crystal; space group; case; theory; result; observed
TiCdTl2Te4; I-42m; -; r2SCAN+rVV10; formation enthalpy -0.54 eV/atom; -
HfO2; P42/nmc; -1% biaxial strain in the (110) plane; GW (G0W0@PBE); calculated bandgap energy 6.26 eV; unstrained HfO2 (phase not stated): band gap = 5.6 eV